Computed values

Formula & Symmetry & Theory & Remark & Result \\
\hline
Mo3MnFe2NH2 & Fd-3m & DFT (r2SCAN) & - & magnetic moment 2.12 μB/formula unit \\
Ca$_{3}$Ni$_{2}$O$_{7}$ & Cmc2$_{1}$ & DFT (r2SCAN) & - & total magnetic moment 0.00 μB per formula unit \\
Li$_{3}$Sb (lithium antimonide) & P6$_{3}$/mmc & HSE06+D3 & - & net moment 0.00 μB per formula unit \\
CrNbCN & R3m & TM & another spin order may be lower & net moment 1.95 μB/formula unit \\